Q: What does r²SCAN+rVV10 give for monolayer WS2 on IrTe2?
A: The work function of the contact is 5.11 eV.